Computed values

DFT (r2SCAN) predicts that CaBe2Si2 [I4/mmm] has a volume of the unit cell of 150.8 Å³ and a number of atoms in the cell of 10.
DFT-PBEsol gives Zr2Ti2Ru3N7 [R3m] a volume of the unit cell (hexagonal axes) of 423.9 Å³ and a number of atoms in the cell of 42.
DFT (r2SCAN) gives GdZrNbB6 [P6_3/mmc] a volume of the unit cell of 189.0 Å³ and a number of formula units Z of 2.
DFT-PBEsol gives SmAuSn [P6_3mc] a volume of the unit cell of 143.9 Å³ and a number of formula units Z of 2.
WC gives BaSr4Ca [P4/mmm] a volume of the unit cell (6 atoms) of 290.1 Å³.
DFT (r2SCAN) predicts that PtGaSi2 [Cmcm] has a volume of the unit cell (Z = 40) of 2837 Å³ and a volume per atom of 17.73 Å³.
rigid-ion Morse (force field) gives manganese metagermanate ilmenite a volume of the unit cell (hexagonal axes, 30 atoms) of 316.0 Å³ and a volume per atom of 10.53 Å³.
r2SCAN+rVV10 gives Mo2PS2 [R-3m] a volume of the unit cell (hexagonal axes) of 248.8 Å³, a number of formula units Z of 3 and a volume per atom of 16.58 Å³.
SCAN+rVV10 predicts that wurtzite CdO [P63mc] has a volume of the unit cell (4 atoms) of 65.00 Å³ and a volume per atom of 16.25 Å³.
DFT (r2SCAN) gives LaNiPdAl5 [Imm2] a volume of the unit cell (16 atoms) of 285.0 Å³.
BLYP predicts that LiIrTe2 [P-3m1] has a volume of the unit cell of 95.52 Å³, a number of atoms in the cell of 4 and a volume per atom of 23.88 Å³.
DFT (r2SCAN) predicts that CuPt-ordered In2AsSb [R3m] has a volume of the unit cell (hexagonal axes) of 382.2 Å³ and a number of formula units Z of 3.
r2SCAN+rVV10 predicts that Sc18GeTe28 [R3] has a volume of the unit cell (hexagonal axes, Z = 3) of 4244 Å³.
hybrid DFT (HSE06) predicts that LaZnON [R3m] has a volume of the unit cell (hexagonal axes) of 228.1 Å³ and a number of formula units Z of 3.
r2SCAN+rVV10 gives KPaP2 [R-3m] a volume of the unit cell (hexagonal axes, 12 atoms) of 329.3 Å³.
hybrid DFT (HSE06) gives YWO4 [Cmmm] a volume of the unit cell of 154.7 Å³ and a number of atoms in the cell of 12.
DFT (r2SCAN) gives TiWN3 [C2/m] a volume of the unit cell of 1178 Å³ and a number of formula units Z of 24.
DFT (r2SCAN) gives YMo2Al4 [I4/mmm] a volume of the unit cell (14 atoms) of 240.8 Å³ and a volume per atom of 17.20 Å³.
DFT (r2SCAN) predicts that Mg2BN2Cl [C2/c] has a volume of the unit cell (24 atoms) of 357.7 Å³.
MACE-MPA-0 (machine-learned potential) gives NiPbC [F-43m] a volume of the unit cell of 189.1 Å³, a number of formula units Z of 4 and a volume per atom of 15.76 Å³.
rev-vdW-DF2 predicts that In4Sb4SeS3 [Cm] has a volume of the unit cell of 749.8 Å³ and a number of atoms in the cell of 24.
SevenNet-0 (machine-learned potential) predicts that La2O [P4/mmm] has a volume of the unit cell (Z = 1) of 71.86 Å³.
r2SCAN+U predicts that CrGeO4 [I41md] has a volume of the unit cell (Z = 4) of 225.4 Å³ and a volume per atom of 9.390 Å³.
DFT (r2SCAN) gives Ni2CrWO8 [Pmma] a volume of the unit cell (Z = 2) of 288.7 Å³ and a volume per atom of 12.03 Å³.